crystal	symmetry	functional	g(E_F) [per eV per atom]
Y₃ScMg	C2/m	DFT (r2SCAN)	0.72
Sc₅Mg₂Rh₂Pd	P4/mbm	DFT (r2SCAN)	0.85
Co3Rh5	Cmmm	DFT (r2SCAN)	0.97
Ca₆Ag₅Sn	Immm	DFT (r2SCAN)	0.54
ZrGa2-type TiAl₂	-	DFT (r2SCAN)	0.36
Hf₅AlPb₂	I4/mcm	DFT (r2SCAN)	0.78
CoTi₂S₄	Fd3̄m	DFT (r2SCAN)	0.42
TlSe-type InGaSe₂	-	r²SCAN+rVV10	0.030
orthorhombic Ni₄B₃	-	DFT (r2SCAN)	0.39
BaPdCuSb₂	P4/nmm	DFT (r2SCAN)	0.38
LiCrN₂	Pna2₁	DFT (r2SCAN)	0.28
beta1-NiZn	P4/mmm	DFT (r2SCAN)	0.27
Y₅InGe₂	I4/mcm	DFT (r2SCAN)	0.52
Ba3CaSn3	Cmcm	DFT (r2SCAN)	0.12
Sc₂IrGa₃	Fmmm	DFT (r2SCAN)	0.41
Sr₂RhPd₄Sn₃	P4̄m2	DFT (r2SCAN)	0.74